Calculated properties

r2SCAN+U predicts that CuIr<sub>2</sub>O<sub>6</sub> [P4<sub>2</sub>/mnm] has an electronic density of states at the Fermi level N(E<sub>F</sub>) of 0.36 per eV per atom.